cubic GaSe (Fm3̄m) was studied in hybrid DFT (HSE06), where its conventional cell volume (Z = 4) equals 164.0 Å³. Hf2CoSn (P21/m) was studied in PET-OMat-S (machine-learned potential), where its unit cell volume (8 atoms) equals 156.3 Å³. simple cubic Bi was studied in PBE+D3(BJ), where its unit cell volume (1 atom) equals 33.59 Å³ and its volume per atom equals 33.59 Å³. orthorhombic Au₂BaGeTe₄ (I222) was studied in PET-MAD-S 1.6 (machine-learned potential) (remark: doubtful: it relaxed to a cell whose proportions differ from the given one's by over 8%), where its volume of the conventional unit cell (16 atoms) equals 527.1 Å³. orthorhombic Ni₂GeSi (Pmm2) was studied in DFT-PBEsol, where its cell volume V equals 144.8 Å³ and its number of formula units Z equals 3. Within r2SCAN+SOC, cubic AlMoWTi (F4̄3m) is found to have a volume of the conventional unit cell of 248.7 Å³, a number of formula units Z of 4 and a volume per atom of 15.55 Å³. hexagonal CrP (P6₃/mmc) was studied in SevenNet-l3i5 (machine-learned potential) (remark: doubtful: it relaxed to a cell whose proportions differ from the given one's by over 8%), where its conventional cell volume (Z = 2) equals 46.93 Å³ and its volume per atom equals 11.73 Å³. monoclinic HgSn₅Se₆ (C2/m) was studied in PET-MAD-S 1.6 (machine-learned potential), where its conventional cell volume (24 atoms) equals 639.5 Å³. Within PET-MAD-S 1.6 (machine-learned potential), orthorhombic Zn₄Pt₄InMg₃ (Pmm2) is found to have a conventional cell volume of 195.2 Å³, a number of atoms in the cell of 12 and a volume per atom of 16.27 Å³. Within PBE+D3, L12 Pt₃Y (Pm3̄m) is found to have a unit cell volume (4 atoms) of 67.56 Å³. Within DFT (r2SCAN), ScNbGe (P4/nmm) is found to have a unit cell volume (6 atoms) of 114.1 Å³. InP was studied in SCAN, where its volume of the conventional unit cell (8 atoms) equals 203.5 Å³ and its volume per atom equals 25.44 Å³.